DFT results

TaNbMn4Sn2 [P4/mmm], double counting: fixed, bands: r2scan, kelvin: 600 by r²SCAN+DMFT at 600 K with a fixed double counting → share of the density of states projected onto magnetic ions at the poorer gap edge in dynamical mean-field theory (0 if there is no gap or a wide band sets it) 0.00 %
Co2ZnGe [Fm-3m], double counting: fixed, bands: pbesol, kelvin: 600 by PBEsol+DMFT at 600 K with a fixed double counting → share of the density of states projected onto magnetic ions at the poorer gap edge in dynamical mean-field theory (0 if there is no gap or a wide band sets it) 0.00 %
YCoC [P4/mmm] by PBEsol+DMFT at 600 K with a fixed double counting → share of the density of states projected onto magnetic ions at the poorer gap edge in dynamical mean-field theory (0 if there is no gap or a wide band sets it) 0.00 %
Ni3P [I-4] by PBEsol+DMFT at 600 K with a fixed double counting → share of the density of states projected onto magnetic ions at the poorer gap edge in dynamical mean-field theory (0 if there is no gap or a wide band sets it) 0.00 %
Fe9Ga [P4/mmm], double counting: fixed, bands: pbesol, kelvin: 600 by PBEsol+DMFT at 600 K with a fixed double counting → share of the density of states projected onto magnetic ions at the poorer gap edge in dynamical mean-field theory (0 if there is no gap or a wide band sets it) 0.00 %, average long-lived magnetic moment of the Fe atoms from DMFT 1.77 μ_B
ZnNiRuO4 [P4_122], u: 6.5, double counting: following, bands: pbesol, kelvin: 600 by PBEsol+DMFT at 600 K with U = 6.5 eV → share of the density of states projected onto magnetic ions at the poorer gap edge in dynamical mean-field theory (0 if there is no gap or a wide band sets it) 0.00 %
Co4Rh5Pt [C222_1] by r²SCAN+DMFT at 600 K with a fixed double counting → share of the density of states projected onto magnetic ions at the poorer gap edge in dynamical mean-field theory (0 if there is no gap or a wide band sets it) 0.00 %
Fe2B7 [Pbam] by PBEsol+DMFT at 600 K with a fixed double counting → share of the density of states projected onto magnetic ions at the poorer gap edge in dynamical mean-field theory (0 if there is no gap or a wide band sets it) 0.00 %
Mn3Te4 [C2/m], double counting: fixed, bands: pbesol, kelvin: 600 by PBEsol+DMFT at 600 K with a fixed double counting → share of the density of states projected onto magnetic ions at the poorer gap edge in dynamical mean-field theory (0 if there is no gap or a wide band sets it) 0.00 %, average long-lived magnetic moment of the Mn atoms from DMFT 3.89 μ_B
Sr4ScV3O12 [Im-3m], double counting: following, bands: r2scan, kelvin: 600 by r²SCAN+DMFT at 600 K → share of the density of states projected onto magnetic ions at the poorer gap edge in dynamical mean-field theory (0 if there is no gap or a wide band sets it) 0.00 %
WTc2Si [Fm-3m] by r²SCAN+DMFT at 600 K with a fixed double counting → share of the density of states projected onto magnetic ions at the poorer gap edge in dynamical mean-field theory (0 if there is no gap or a wide band sets it) 0.00 %
Be2V(PO4)2 [P21/c] by r²SCAN+DMFT at 600 K → share of the density of states projected onto magnetic ions at the poorer gap edge in dynamical mean-field theory (0 if there is no gap or a wide band sets it) 77 %